Calculated properties

crystal & space group & theory & result & lab value \\
\hline
CuPt$_2$Si$_6$ & I4/mmm, tetragonal & r2SCAN & crystallographic density D$_x$ 7.41 g/cc; E$_{compound}$ − E$_{competing}$ phases 137 meV atom⁻¹; cohesive energy E$_c$ 4.98 eV/atom; electronic density of states at the Fermi level N(E$_F$) 0.27 per eV per atom & - \\
B$_5$Os$_4$ & P6$_3$/mmc, hexagonal & r2SCAN & crystallographic density D$_x$ 15.21 g/cc; E$_{compound}$ − E$_{competing}$ phases 10 meV atom⁻¹; cohesive energy E$_c$ 7.31 eV/atom; electronic density of states at the Fermi level N(E$_F$) 0.18 per eV per atom & - \\
Zr7B10N2 & P-3m1 & r2SCAN & crystallographic density D$_x$ 6.29 g/cc; E$_{compound}$ − E$_{competing}$ phases 74 meV atom⁻¹; cohesive energy E$_c$ 7.03 eV/atom; electronic density of states at the Fermi level N(E$_F$) 0.20 per eV per atom & - \\
FeTiO$_3$ (iron(II) titanate) & P1, triclinic & r2SCAN+U & crystallographic density D$_x$ 4.76 g/cc; E$_{compound}$ − E$_{competing}$ phases 61 meV atom⁻¹ & FeTiO3 (ilmenite, R-3): density 4.72 g/cm³ (from specific gravity) \\